{"compound": "ZnSbF5", "space_group": "C2/c", "method": "r²SCAN", "bulk modulus [GPa]": 42}
{"compound": "Mo3Te4(01-12)/trigonal La2O3(0001) interface", "method": "r2SCAN+rVV10", "remark": "this method failed a lab check: work of separation", "work of separation W_sep [J m⁻²]": 0.43}
{"compound": "C6H11AuCl2S3", "space_group": "P2_12_12_1", "system": "+2% axial strain in the [001] direction", "method": "optB88-vdW", "reciprocal of the direction-averaged inverse hole effective mass [m0]": 5.247, "total energy per atom referenced to zero strain [meV per atom]": 0.270, "σ (uniaxial, tension positive) [GPa]": 0.357}
{"compound": "YBiO3", "space_group": "Pnma", "method": "r²SCAN", "first-neighbor distance r(Bi–O) [angstrom]": 2.16, "first-neighbor distance r(Y–O) [angstrom]": 2.28}
{"compound": "NaSi2P3", "space_group": "Cmc2_1", "method": "HSE", "formation energy [eV atom⁻¹]": -0.25}
{"compound": "BeAl2S4", "space_group": "I-42m", "method": "r²SCAN", "lattice contribution to the thermal conductivity along a at 300 K (Boltzmann transport, r2SCAN functional) [W/mK]": 26.93, "b-axis κl at T = 300 K obtained by solving the BTE with the r²SCAN functional [W/mK]": 26.93, "lattice thermal conductivity along the c axis at 300 K (BTE, r2SCAN) [W/mK]": 28.43, "r2SCAN BTE mean free path Λ50 at 50% thermal conductivity accumulation at 300 K [nm]": 129.9, "average lattice thermal conductivity κL at 300 K without isotope scattering (Boltzmann transport equation, r2SCAN) [W/mK]": 27.79, "relative weight of four-phonon processes in the scattering of heat-conducting phonons at 300 K (r2SCAN Boltzmann transport) [%]": 4.7}
{"compound": "AgRuO3", "space_group": "R-3c", "method": "r²SCAN", "electric field gradient (EFG) Vzz at oxygen nuclei [×10²¹ V/m²]": -4.95, "(Vxx − Vyy)/Vzz at the O site": 0.17, "modulus of the oxygen nuclear quadrupole coupling e²Qq/h [MHz]": 3.06, "highest NQR transition frequency for O [MHz]": 0.913}
{"compound": "Ti5FeSb2", "space_group": "I4/mcm", "method": "r²SCAN", "Fermi-level DOS projected onto Ti 3d orbitals (per eV per Ti atom)": 1.16, "Fermi-level DOS projected onto Fe 3d orbitals (per eV per Fe atom)": 0.72, "Fermi-level DOS projected onto Sb 5s orbitals (per eV per Sb atom)": 0.009, "Fermi-level DOS projected onto Sb 5p orbitals (per eV per Sb atom)": 0.073}